Calculated properties

Ti5SnSi2 (I4/mcm)
functional: DFT (r2SCAN)
volume scaling exponent of the magnetic moment: 3.31
modulus of hydrostatic compression: 122 GPa

Ti3Cu2In3 (P-62m)
functional: DFT (r2SCAN)
remark: metallic, and in good metals electrons carry most of the heat
ratio of bulk to shear moduli (K/G): 1.71
speed of longitudinal sound waves: 5.17 km s⁻¹
S-wave velocity V_S: 2.96 km s⁻¹
average sound speed v_avg: 3.29 km s⁻¹
Debye temperature T_D: 379 K
minimum phonon thermal conductivity: 0.92 W/(m·K)

orthorhombic TaTe2 (Fmm2)
functional: r2SCAN+rVV10
remark: elastically unstable
44 component of the elastic stiffness tensor in Voigt notation: -7.8 GPa
55 component of the elastic stiffness tensor in Voigt notation: 42.8 GPa
66 component of the elastic stiffness tensor in Voigt notation: 23.1 GPa

orthorhombic Sc2InIO8 (Cmmm)
functional: DFT (r2SCAN)
avg. Bader charge (Sc): 2.15 e
avg. Bader charge (In): 2.02 e
avg. Bader charge (I): 3.71 e
avg. Bader charge (O): -1.25 e

K3P(0001) (P6_3/mmc)/Zn2PN3(100) (Cmc2_1) heterostructure
functional: r2SCAN+rVV10 with HSE06 band edges
hole barrier from K3P into Zn2PN3: 1.61 eV
electron barrier from Zn2PN3 into K3P: -1.73 eV

film of V2C(111) (Pbcn) on Ag3Sn(001) (Pmmn)
functional: r2SCAN+rVV10
work of separation: 2.76 J m⁻²
shortest interatomic distance across the interface: 2.23 Å
ΔΦ (V2C relative to Ag3Sn): -0.60 eV

NiSbTe3 (C2/m)
functional: r2SCAN+rVV10
volume-normalized absorption cross section of a small nanosphere in water (400–700 nm): 14 μm²/μm³
volume-normalized absorption cross section of a small nanosphere in water (700–1350 nm): 4.4 μm²/μm³

trigonal TiNb3Ga2C2 (P3m1)
functional: DFT (r2SCAN)
plasma frequency: 3.5 eV
Fermi-surface rms of the electron group velocity: 0.43 ×10⁶ m/s
logarithmic moment ω_ln of the Eliashberg function: 23 meV
λ-weighted rms phonon frequency √⟨ω²⟩: 35 meV
λ⟨ω²⟩: 410 meV²
phonon energy ħω where cumulative λ(ω) reaches λ/2: 23 meV